Task: estimate the an estimate of the branch point (r²SCAN) result for triclinic CdHg3O16PbSn3Zn4 (P1, No. 1).
Answer: charge neutrality level above the VBM 2.17 eV